DFT results

With G0W0 from r²SCAN, before the exciton, we obtain for lanthanum oxytelluride (La2O2Te) (I4/mmm, No. 139) a one-shot GW bandgap before subtracting the exciton binding energy of 3.33 eV.